Within r²SCAN+rVV10, Pt₃AlO₈ (R-3m) (remark: metallic, and in good metals electrons carry most of the heat) is found to have a bulk/shear modulus ratio of 1.83, a longitudinal wave velocity of 4.11 km s⁻¹, a transverse wave speed cT of 2.31 km s⁻¹, a mean sound speed of 2.57 km s⁻¹, a characteristic Debye temperature Θ of 341 K and a minimum lattice thermal conductivity of 0.96 W/m-K.
Within r²SCAN, Ba₂Zn₃Ga₅ (P-4m2) (remark: metallic, and in good metals electrons carry most of the heat) is found to have a bulk/shear modulus ratio of 1.77, a longitudinal wave velocity of 3.86 km s⁻¹, a transverse wave speed cT of 2.19 km s⁻¹, a mean sound speed of 2.44 km s⁻¹, a characteristic Debye temperature Θ of 259 K and a minimum lattice thermal conductivity of 0.58 W/m-K.
Within r²SCAN, Ti₃Fe₈Pt (P3m1) (remark: metallic, and in good metals electrons carry most of the heat) is found to have a bulk/shear modulus ratio of 1.96, a longitudinal wave velocity of 5.60 km s⁻¹, a transverse wave speed cT of 3.09 km s⁻¹, a mean sound speed of 3.44 km s⁻¹, a characteristic Debye temperature Θ of 434 K and a minimum lattice thermal conductivity of 1.2 W/m-K.
La₄IrPt₃ (Pmm2) was studied in r²SCAN (remark: metallic, and in good metals electrons carry most of the heat), where its bulk/shear modulus ratio equals 3.96, its longitudinal wave velocity equals 3.32 km s⁻¹, its transverse wave speed cT equals 1.44 km s⁻¹, its mean sound speed equals 1.63 km s⁻¹, its characteristic Debye temperature Θ equals 166 K and its minimum lattice thermal conductivity equals 0.40 W/m-K.